DFT results

Calculations on YNbO2(TeO3)2 (space group Cmce) with r2SCAN shifted to the HSE06 gap yield a RI at 589 nm (along a) of 2.26, a RI at 589 nm (along b) of 2.12 and a nc(589 nm) of 2.09.
Calculations on Cu2ZrF8 (space group #23) with r²SCAN yield a ΔEf of -2.80 eV atom⁻¹.
With r2SCAN+rVV10, we obtain for amorphous Si75Al25 oxynitride with 73% N (remark: a learned potential made the glass; this method failed its lab check; its conductivities tend to be low) a thermal conductivity (Allen-Feldman, 600 K) of 1.67 W/m·K.
With r2SCAN+rVV10, we obtain for Tl2BiScTe4 (space group #10) a ΔEf of -0.70 eV atom⁻¹.
With r2SCAN+rVV10, we obtain for Fr2KLaCl6 (space group Fm-3m) an energy offset between the first and second valence bands of 0.00 eV.
Calculations on Zr3N (space group #182) with r²SCAN yield an average volume per atom of 18.3 Å3/atom.
Calculations on TaAu2 (space group #139) with HSE yield a lowest zone-centre optic mode frequency (negative when imaginary) of 119.0 cm^-1.
Calculations on Co7NiSi16 (space group Fm-3m) with r2SCAN, at 300 K with vibrations yield a mean atomic volume at T = 300 K (r²SCAN, lattice vibrations included) of 12.68 Å3/atom.
With WC, we obtain for Zr4Ga3Si5 (space group #8) an electronic DOS in a window of about ±0.4 eV centered on the Fermi energy of 0.365 states/eV per atom.
Calculations on Sc4Ni3Rh (space group #47) with r²SCAN yield an imaginary part of the dielectric constant due to interband transitions at 3 eV of 10 and an imaginary part of the dielectric constant due to interband transitions at 5 eV of 11.
With r2SCAN + SOC, we obtain for Mg6MnO8 (space group Fm-3m) a MCA constant of -0.019 MJ/m³ and a magnetocrystalline anisotropy (MCA) of -0.017 meV per magnetic atom.
Calculations on Ni9Al2As (space group #123) with r²SCAN yield a NN Ni–Al separation of 2.48 Å, a NN Ni–As separation of 2.49 Å and a NN Ni–Ni separation of 2.49 Å.
Calculations on a neutral H interstitial defect in Sc7GaN8 (space group #12) (32-atom cell, from the pure elements) with PET-OMat-S (machine-learned potential) yield an energy of formation of 0.74 eV.
Calculations on Hf2ZrC (space group #12) with MACE-MPA-0 (machine-learned potential) yield a maximum phonon frequency at Γ (simulation cell) of 545.2 cm^-1 and an alloy formation enthalpy from the Immm parent compounds Zr3C and Hf3C of 1.985 meV/atom.
Calculations on InAlSb2 (space group P4/mmm) with GGA-PBEsol (remark: doubtful) yield a Fermi velocity averaged over the Fermi surface of 9.227 10⁵ m/s.
With r2SCAN+rVV10, we obtain for K3AuO (space group Pm-3m) a bandgap pressure coefficient αP of -46.4 meV/GPa, a calculated hydrostatic deformation potential of the gap (dE_g/dlnV) of 1.09 eV, a calculated hydrostatic deformation potential of the lowest direct gap (dE/d ln V) of 0.88 eV and a bulk modulus −V(∂P/∂V) of 23.5 GPa.
Calculations on tin triphosphide (space group #166) with r²SCAN yield a superconducting gap Δ of 0.018 meV, a superconducting London penetration depth of 62 nm, a coherence length of 6300 nm, a Sommerfeld constant γ including the electron-phonon factor (1 + λ) of 2.7 mJ/(K² mol of formula units), a N(EF) for both spins of 0.21 per eV per atom and a Drude plasma frequency of 3.7 eV.
With r2SCAN+rVV10, we obtain for Tl3AgPu2Se6 (space group #12) a Pu-projected spin moment magnitude from a calculation with spin-orbit coupling of 4.09 μB.
With r²SCAN, we obtain for AgCuZnSiTe4 (space group #82) a Hill-averaged shear modulus GH of 21.65 GPa, an E_Hill of 57.03 GPa, an elastic stiffness constant C11 of 70.62 GPa, an elastic stiffness constant C12 of 41.85 GPa and an elastic stiffness constant C13 of 42.87 GPa.
Calculations on TaTiCN (space group #25) with PET-OMat-S (machine-learned potential) yield a Hill-averaged shear modulus GH of 134.1 GPa, an E_Hill of 340.1 GPa, a ν_VRH of 0.268, a longitudinal wave speed cL in a polycrystal of 6.569 km s⁻¹, a transverse elastic wave velocity in the polycrystal of 3.700 km s⁻¹ and a ΘD (elastic) of 554.5 K.
Calculations on V4C (space group I41/amd) with r²SCAN yield a calculated density of 6.08 g/cm³.
Calculations on the In0.3125Al0.625Ga0.0625As0.625P0.375–GaAs heterointerface (substrate: GaAs(001)) with HSE06 + SOC yield a conduction-band offset (GaAs minus In0.3125Al0.625Ga0.0625As0.625P0.375) of -0.182 eV, a valence-band offset (In0.3125Al0.625Ga0.0625As0.625P0.375 minus GaAs) of -0.451 eV, a calculated band gap of In0.3125Al0.625Ga0.0625As0.625P0.375 of 1.937 eV and a calculated band gap of GaAs of 1.304 eV.
Calculations on Co3CrO8 (space group #12) with r2SCAN+U+rVV10 yield a μ_Cr of 1.67 μB.
Calculations on Sr4ZrN4 (space group P-1) with r²SCAN yield an average Bader charge of Sr of 1.41 e, an average Bader charge of Zr of 2.10 e and an average Bader charge of N of -1.94 e.